orthorhombic TaFe₄Si (space group Cmc2₁, no. 36) was studied in DFT (r2SCAN), where its magnetisation μ_0M computed with the r²SCAN functional equals 1.35 T.